First-principles data

monoclinic Mn$_7$In$_2$O$_6$ in C2/m
functional: r2SCAN+rVV10
remark: another spin order may be lower
net magnetic moment: 30.99 μB per formula unit

tetragonal W$_2$Ni$_6$Be$_3$ in I4/mmm
functional: r²SCAN
net magnetic moment: 0.00 μB per formula unit

9R-barium metagermanate
functional: r²SCAN
net magnetic moment: 0.00 μB per formula unit

MnFeO2F2 in Pmc21
functional: r²SCAN
remark: another spin order may be lower
net magnetic moment: 1.00 μB per formula unit

trigonal Mn$_2$SSe in P3m1
functional: GGA-PBEsol
remark: not the ground state
net magnetic moment: 9.80 μB per formula unit

rhombohedral TmMgPd$_2$H$_3$ in R$\bar{3}$m
functional: r²SCAN
remark: 4f moments left out
net magnetic moment: 0.00 μB per formula unit

orthorhombic Sr$_2$Fe$_3$O$_6$Br in Fmm2
functional: r²SCAN
net magnetic moment: 0.00 μB per formula unit

trigonal ZrTiCl$_6$ in P$\bar{3}$1m
functional: HSE
net magnetic moment: 0.00 μB per formula unit

hexagonal Co$_2$Al in P6$_3$/mmc
functional: SCAN
remark: another spin order may be lower
net magnetic moment: 2.98 μB per formula unit

hexagonal Nb$_2$S in P6$_3$/mmc
functional: r2SCAN+D4
net magnetic moment: 0.00 μB per formula unit

hexagonal AgTaSe$_2$ in P6$_3$mc
functional: r2SCAN+rVV10
net magnetic moment: 0.00 μB per formula unit

triclinic NaLiCuOF$_2$ in P1
functional: r²SCAN
net magnetic moment: 0.00 μB per formula unit

cubic MoCoZn in F$\bar{4}$3m
functional: r²SCAN
net magnetic moment: 0.00 μB per formula unit

tetragonal LuHBr in P4/nmm
functional: r2SCAN+rVV10
net magnetic moment: 0.00 μB per formula unit

orthorhombic TlNi$_4$S$_4$ in Cmmm
functional: GGA-PBE
net magnetic moment: 0.00 μB per formula unit

monoclinic RbBrClF in Cm
functional: r2SCAN+rVV10
net magnetic moment: 0.00 μB per formula unit

double perovskite barium manganese tungstate
functional: r2SCAN+U
net magnetic moment: 0.00 μB per formula unit

tetragonal LaCoB in P4/nmm
functional: r2SCAN+rVV10
net magnetic moment: 0.40 μB per formula unit

cubic MnCu$_2$Ga in Fm$\bar{3}$m
functional: r²SCAN
net magnetic moment: 3.93 μB per formula unit

orthorhombic U$_2$OsC$_3$ in Immm
functional: r²SCAN
net magnetic moment: 0.00 μB per formula unit

FeCoGaSi in F-43m
functional: r²SCAN
net magnetic moment: 0.00 μB per formula unit

rhombohedral CsAsS$_2$ in R3m
functional: r²SCAN
net magnetic moment: 0.00 μB per formula unit

hexagonal TiCu$_2$ in P6$_3$/mmc
functional: HSE
remark: another spin order may be lower
net magnetic moment: 2.04 μB per formula unit

triclinic TiNb$_2$Br$_6$ in P$\bar{1}$
functional: r2SCAN+D4
net magnetic moment: 0.00 μB per formula unit